DFT results

Crystal & Symmetry & Method & Product of resistivity and electron mean free path along the c direction [10⁻¹⁶ Ω m²] & Poisson's ratio (Voigt–Reuss–Hill average) & Speed of sound (longitudinal, polycrystalline) [km s⁻¹] & Polycrystalline shear wave velocity [km s⁻¹] & θ$_D$ from the mean sound velocity [K] \\
\hline
MgLa2InN & P4/mmm & PBEsol & 36.95 & 0.244 & 4.629 & 2.693 & 312.0 \\